DFT results

CsAl2Ti2F15 [C2] | r²SCAN | mean atomic volume: 13.7 Å^3/atom
monoclinic Fe2Pt2PdNi3 [C2/m] | PET-OMat-S (machine-learned potential) | mean atomic volume: 13.0 Å^3/atom
ZnSiAsP [I212121] | r²SCAN | mean atomic volume: 20.1 Å^3/atom
LaNiPtZn [R3m] | r²SCAN | mean atomic volume: 19.6 Å^3/atom